Simulation summary

Formula	Space group	Theory	Remark	Result
HfNb6P4	P-6m2	r2SCAN meta-GGA	-	unit cell volume 179.9 Å³; number of formula units Z 1
ordered ZrCuAl0.25Ga0.75	P-43m	DFT (PBEsol)	-	unit cell volume 208.3 Å³; number of atoms in the cell 12
Nb2N	P63/mmc	r2SCAN meta-GGA	-	unit cell volume (Z = 2) 81.48 Å³
CsZnVCl6	C2	r²SCAN+U+rVV10	-	unit cell volume (18 atoms) 530.1 Å³
Cu2ZnSnSe2Te2	C2	PET-MAD-S 1.6 (machine-learned potential)	-	unit cell volume (16 atoms) 413.6 Å³
NaSrP	P-62m	DFT (PBE)	-	unit cell volume (9 atoms) 230.9 Å³; volume per atom 25.65 Å³
cesium uranate	I4/mmm	DFT (PBE)	-	unit cell volume (14 atoms) 301.3 Å³
AlBSb2	P-3m1	PBE+D3(BJ)	-	unit cell volume 174.8 Å³; number of formula units Z 2
FeSi	Pm-3m	DFT-LDA	-	unit cell volume 20.09 Å³; number of atoms in the cell 2; volume per atom 10.04 Å³
Mg3Rh2Ga3	Cmcm	r2SCAN meta-GGA	-	unit cell volume (32 atoms) 527.4 Å³
TiTaCN	R3m	PW91	-	unit cell volume (hexagonal axes, 12 atoms) 126.8 Å³; volume per atom 10.57 Å³
HoGaBr6	P21/c	r²SCAN+rVV10	-	unit cell volume 1074 Å³; number of atoms in the cell 32
B1 cadmium selenide	-	DFT (PBE)	-	unit cell volume (Z = 4) 191.0 Å³
Nb2MoPd	P4/mmm	revTPSS	-	unit cell volume 65.73 Å³; number of atoms in the cell 4; volume per atom 16.43 Å³
praseodymium hexaboride	Pm-3m	PBE0	-	unit cell volume 70.42 Å³; number of atoms in the cell 7; volume per atom 10.06 Å³
BaTi2HfO6	P4/mmm	SevenNet-0 (machine-learned potential)	-	unit cell volume (10 atoms) 122.2 Å³
BiMnVO5	P-1	r²SCAN+U	-	unit cell volume 226.1 Å³; number of atoms in the cell 16; volume per atom 14.13 Å³
Sc6P2Te3S	C2/m	r2SCAN meta-GGA	-	unit cell volume 521.3 Å³; number of atoms in the cell 24
K3Hf2ZrTe6	Cm	HSE06 hybrid DFT	-	unit cell volume (Z = 2) 746.1 Å³
Mg2HgBeTe4	P3m1	HSE06 hybrid DFT	-	unit cell volume (8 atoms) 250.1 Å³; volume per atom 31.26 Å³
Ir2RhS8	P-1	PET-OMAD-S (machine-learned potential)	-	unit cell volume 176.6 Å³; number of atoms in the cell 11
sudovikovite (platinum diselenide)	-	DFT-LDA	doubtful: it relaxed to a cell whose proportions differ from the given one's by over 8%	unit cell volume 57.50 Å³; number of formula units Z 1; volume per atom 19.17 Å³
Rh3P2	P-4m2	r2SCAN meta-GGA	-	unit cell volume (Z = 1) 69.42 Å³
ordered AlAs0.5P0.5	R3m	DFT (PBEsol)	-	unit cell volume (hexagonal axes) 259.9 Å³; number of atoms in the cell 12
PrNi5	P6/mmm	vdW-DF-cx	-	unit cell volume (Z = 1) 82.14 Å³
C12H24N2Te2	P-1	r²SCAN+D3(BJ)-ATM+SOC	-	unit cell volume (Z = 1) 400.8 Å³
Ag7Al	P-1	GFN1-xTB (tight binding)	-	unit cell volume (8 atoms) 147.9 Å³
CuAlSn2P4	I-4	HSE06 hybrid DFT	-	unit cell volume (16 atoms) 353.0 Å³; volume per atom 22.06 Å³
HfZrCrMo3	R3m	AM05	-	unit cell volume (hexagonal axes, 18 atoms) 302.3 Å³
Si3GeC2O4	C2	PBE+D3(BJ)	-	unit cell volume (20 atoms) 221.9 Å³
C16H4F6P2Se2	P-1	rVV10	-	unit cell volume (30 atoms) 380.6 Å³; volume per atom 12.69 Å³
Zr2SnGeSi2N8	Pm	DFT-LDA	-	unit cell volume 185.1 Å³; number of formula units Z 1; volume per atom 13.22 Å³